ZrNb2B6 (P6/mmm) | r²SCAN | (ρλ)_max (worst transport axis) 8.73 ×10⁻¹⁶ Ω m²
PdAg6Au5 (Immm) | r²SCAN | (ρλ)_max (worst transport axis) 12.9 ×10⁻¹⁶ Ω m²